Calculated properties

Calculations on BaRh$_5$Sb$_2$ (#71) with r2SCAN yield a bare Drude plasma energy of 3.51 eV, a lowest principal unscreened plasma frequency of 3.17 eV, a lowest bulk plasmon energy of 12.58 eV, a quasi-static Q$_{LSPR}$ (−ε$_1$/ε$_2$) at 633 nm of 0.29, an opaque-surface solar absorptance α$_{sol}$ of 39 % and a daylight transmittance of a 10 nm film of 24 %.
Calculations on Ni2In-type MnFeGe (P63/mmc) with r2SCAN yield a DOS(E$_F$) of 0.49 per eV per atom.
With r2SCAN, we obtain for TlCaP3O9 (P-6c2) a P-site V$_{zz}$ of -7.64 ×10²¹ V/m² and a P quadrupolar asymmetry parameter η$_Q$ of 0.87.
With PBEsol, we obtain for Hg$_5$SeTe$_4$ (#160) a G$_{Hill}$ of 13.82 GPa, a VRH-averaged elastic modulus E of 37.46 GPa, an elastic stiffness coefficient c$_{11}$ of 66.29 GPa, an elastic stiffness coefficient c$_{12}$ of 33.97 GPa, an elastic stiffness coefficient c$_{13}$ of 29.37 GPa and an elastic stiffness coefficient c$_{33}$ of 71.15 GPa.